VPS3 (space group C2/m, no. 12), double counting: following, kelvin: 600 by r2SCAN+DMFT at 600 K, paramagnetic => charge gap of the paramagnetic DMFT solution 1.6 eV, maximum single-axis long-lived local moment of the paramagnetic phase from DMFT 2.86 μ_B, largest DMFT instantaneous on-site magnetic moment (z component) 3.02 μ_B
In3GeO6 (space group Cmc2_1, no. 36) by r²SCAN => unscreened plasma frequency 3.12 eV, rms Fermi velocity ⟨v_F²⟩^(1/2) 7.09 ×10⁵ m/s, electrical resistivity times electron MFP 36.5 ×10⁻¹⁶ Ω m², ω_p,min 2.79 eV, largest principal plasma frequency 3.59 eV, electrical resistivity times electron mean free path (ρ·λ) for transport along the best axis 28.9 ×10⁻¹⁶ Ω m²
Mg4SnGe (space group R-3m, no. 166), for T = 300 K by r²SCAN => 100 × F_cubic/F_harmonic at classical thermal displacements 21, 100 × τ_4ph⁻¹/τ_total⁻¹ for heat-carrying modes 5, coherences' conductivity κ_C as a percentage of total lattice thermal conductivity 4
Pt2InGa (space group Pmmn) by r²SCAN => number of 4s electrons per gallium atom in filled states 1.2, centroid of the occupied Ga 4s PDOS (E_F = 0) -6.83 eV, number of 4p electrons per gallium atom in filled states 2.0, centroid of the occupied Ga 4p PDOS (E_F = 0) -4.11 eV
Ba2AgSn7 (space group P-4m2, no. 115) by r²SCAN => reflectivity (450 nm) 59 %, reflectivity (550 nm) 60 %, reflectivity (633 nm) 62 %, reflectivity (650 nm) 62 %
Sr6InCr(BO3)6 (space group R-3, no. 148) by r2SCAN+U => Sr c-axis RMS displacement at 298 K 0.080 Å, r.m.s. amplitude of thermal vibration of Sr transverse to the c-axis at T = 298 K 0.082 Å, In c-axis RMS displacement at 298 K 0.065 Å, r.m.s. amplitude of thermal vibration of In transverse to the c-axis at T = 298 K 0.070 Å, Cr c-axis RMS displacement at 298 K 0.058 Å, r.m.s. amplitude of thermal vibration of Cr transverse to the c-axis at T = 298 K 0.066 Å
PtPdNi2Si2 (space group P4mm, no. 99) by PBEsol+DMFT => maximum long-time d-shell magnetic moment in the paramagnetic phase 0.025 μ_B, largest equal-time local magnetic moment of any d shell 0.951 μ_B, m*/m_band 1.085
VTaGe (space group I4/mmm) by r²SCAN => calculated electronic band gap 0.0 eV